Compound  Space group  Case  Functional  Remark  Result
tetragonal RhPtZnAl  P4mm, tetragonal  -  r2SCAN  -  3p-projected electron count per Al site in the occupied bands 2.3; occupied Al 3p band center relative to the Fermi level -4.89 eV
orthorhombic CdHgSTe  Pmm2, orthorhombic  -  HSE06  -  m_e* 0.06 m_0
Mo2RuNi  Cmmm  -  LDA  -  N(E) within ~0.2 eV of E_F 0.753 states/eV per atom; mean carrier speed at the Fermi energy 4.242 10⁵ m/s
rhombohedral CsRb₂InCl₆  R3, rhombohedral  -  HSE06  -  lowest optical-branch frequency at the BZ center (negative for an imaginary mode) 39.86 cm-1
Ba2PdZn3  Fmmm  -  r2SCAN  -  imaginary part of the interband dielectric function at 3 eV 5.2; imaginary part of the interband dielectric function at 5 eV 2.9
trigonal CoTeS  P3m1, trigonal  two-dimensional crystal, 2 ML  LDA  doubtful  work function 4.7 eV
hexagonal TiTa₄N₆  P6₃22, hexagonal  -  r2SCAN  -  calculated E_gap 0.0 eV
rhombohedral In₆ReO₁₂  R3̄, rhombohedral  -  r2SCAN  -  volume 12 Å3/atom
Mg2GeO4  C2/m  -  HSE06  doubtful: it includes the strain energy of another functional's geometry  ΔH_f -2.3 eV/atom
Pd₇Se₄(100) (P2₁2₁2)/BaSe₃(001) (P4̄2₁m)  -  -  r2SCAN+rVV10  -  shortest interatomic distance across the interface 2.42 Å
monoclinic SnVI₄  C2/m, monoclinic  -  r2SCAN+U+rVV10 shifted to the HSE06 gap  -  calculated E_onset − E_g 0.13 eV; direct-transition absorption onset at α = 10 × 10⁴ cm⁻¹ 3.29 eV; direct-transition absorption coefficient α(589 nm) 0.00 per μm; photovoltaic efficiency limit of a 0.5 μm film from direct optical transitions 8.8 %
orthorhombic thorium diselenide  Pnma, orthorhombic  conduction-band electrons  HSE06 + SOC  -  thermopower S with 1e+18 carriers/cm³ at 900 K -555 uV/K; thermopower S with 1e+19 carriers/cm³ at 900 K -372 uV/K; thermopower S with 1e+20 carriers/cm³ at 900 K -182 uV/K
tetragonal In₄SbTe₃  I4/mmm, tetragonal  -  derived from Eliashberg theory (on r2SCAN's linear response, with PBEsol's spin-orbit correction)  -  pair-breaking current density in the absence of defects 5.2 MA/cm²
calcium metaborate-I  -  -  r2SCAN  -  one-dimensional rms displacement of Ca atoms at 298 K 0.088 Å; one-dimensional rms displacement of B atoms at 298 K 0.086 Å; one-dimensional rms displacement of O atoms at 298 K 0.103 Å
RbMgSb  P4/nmm  -  mBJ  -  m_e* 0.32 m_0
TiRh7  Fm-3m  +2% biaxial strain in the (001) plane  r2SCAN  -  volume 14 Å3/atom
rhombohedral Y₄Ru₂Au  R3̄m, rhombohedral  -  r2SCAN  -  4d-projected electron count per Y site in the occupied bands 2.0; occupied Y 4d band center relative to the Fermi level -1.79 eV; 4d-projected electron count per Ru site in the occupied bands 7.6; occupied Ru 4d band center relative to the Fermi level -1.59 eV; 5d-projected electron count per Au site in the occupied bands 9.5; occupied Au 5d band center relative to the Fermi level -5.28 eV
monoclinic KTl₂CeBr₆  P2₁/c, monoclinic  -  r2SCAN+U  -  E above hull 22 meV atom⁻¹; crystallographic density D_x 4.73 g/cc
monoclinic CrTiVSe₄  Cm, monoclinic  T = 600 K  r2SCAN  -  frequency ω at which the normalized cumulative κ_L of 100 nm grains reaches 50% 69 cm-1; frequency ω at which the normalized cumulative κ_L of 100 nm grains reaches 90% 141 cm-1
KNdTe2  R-3m  -  r2SCAN + SOC  -  relaxation-time-normalized electrical conductivity of the undoped crystal parallel to the a axis at 600 K 4.6e-05 ×10¹⁸ per Ω m s; relaxation-time-normalized electrical conductivity of the undoped crystal parallel to the a axis at 900 K 0.0048 ×10¹⁸ per Ω m s; relaxation-time-normalized electrical conductivity of the undoped crystal parallel to the c axis at 600 K 1.5e-05 ×10¹⁸ per Ω m s; relaxation-time-normalized electrical conductivity of the undoped crystal parallel to the c axis at 900 K 0.0016 ×10¹⁸ per Ω m s
ruthenium  -  -1% uniaxial strain parallel to [11̄00]  EAM (force field)  without LO-TO splitting  highest Γ-point phonon frequency 319 cm-1
orthorhombic Li₃HF₂  Immm, orthorhombic  -  HSE06  -  m_e* 0.82 m_0
MgGeP₂(110) (I4̄2d)/CaF₂(111) (Fm3̄m)  -  -  r2SCAN+rVV10  -  work of separation (WoS) 0.46 J m-2; shortest interatomic distance across the interface 1.92 Å; interface dipole Δ 0.94 eV
tetragonal tungsten bronze Ba₃TiTa₄O₁₅  P4/mbm, tetragonal  -  r2SCAN  -  E above hull 9 meV atom⁻¹; atomization energy per atom 7.01 eV/atom; crystallographic density D_x 7.55 g/cc; E_form (SOC) -3.298 eV/atom